First-principles data

Compound & Space group & Method & Volume of the unit cell (8 atoms) [Å³] & Volume per atom [Å³] \\
\hline
FeNbI6 & P-31m & r2SCAN+U+rVV10 & 290.8 & 36.35 \\